Calculated properties

compound  method  remark  result
fluorite-type PtIn2(110)/tetragonal HfO2(100) interface  r²SCAN+rVV10  this method failed a lab check: work of separation  W_sep 0.83 J/m²
rhombohedral Bi2Se3(0001)/rhombohedral Ge4As2Te7(0001) interface  r²SCAN+rVV10  -  W_sep 0.33 J/m²; d_min (film–substrate) 3.74 angstrom